Computed values

cubic germanium telluride [Fm-3m, #225]; DFT (PBE); volume of the conventional unit cell (Z = 4): 217.2 Å³
monoclinic SnSi5N8 [Pm, #6]; DFT (PBEsol); volume of the conventional unit cell: 159.6 Å³; number of formula units Z: 1
tetragonal TiTaW2 [P4/mmm, #123]; PET-OMat-S (machine-learned potential); volume of the conventional unit cell (Z = 1): 66.38 Å³; volume per atom: 16.60 Å³
trigonal In2GaP2As [P3m1, #156]; DFT (PBE); volume of the conventional unit cell: 153.1 Å³; number of atoms in the cell: 6
tetragonal TiSnO4 [I-4m2, #119]; rigid-ion Morse (force field); volume of the conventional unit cell: 147.8 Å³; number of formula units Z: 2
tetragonal Zn3Sn5O8 [P4mm, #99]; PBE+D3(BJ); volume of the conventional unit cell: 271.3 Å³; number of atoms in the cell: 16; volume per atom: 16.96 Å³
tetragonal Ti4Ir5Ga [P4/mmm, #123]; DFT (r2SCAN); volume of the conventional unit cell (Z = 1): 146.7 Å³
trigonal AlBP2 [P-3m1, #164]; PBE+D3(BJ) (remark: doubtful); volume of the conventional unit cell: 120.3 Å³; number of atoms in the cell: 8